Simulation summary

Q: What does RPBE give for a (011) slab of iridium germanide (IrGe) in Pnma?
A: The RPBE ΔE_ads(*O) is 1.42 eV, the ΔE_ads(OOH) at the RPBE level is 3.36 eV and the difference in adsorption energy (O minus OOH) calculated with the RPBE functional is -1.94 eV.

Task: estimate the RPBE result for a (100) slab of manganese cobalt silicide (Mn5Co6Si) in Immm (slab: large).
Answer: RPBE ΔE_ads(*O) -0.897 eV

Task: estimate the RPBE result for the (110) surface of Sc2RhIn in P4/mmm.
Answer: RPBE ΔE_ads(*O) -2.291 eV

Task: estimate the RPBE result for a (111) slab of scandium iridium antimonide (ScIrSb) in F-43m.
Answer: RPBE ΔE_ads(*O) -1.15 eV, RPBE ΔE_ads(*C) 2.79 eV and carbon adsorption energy minus oxygen adsorption energy calculated with the RPBE functional 3.948 eV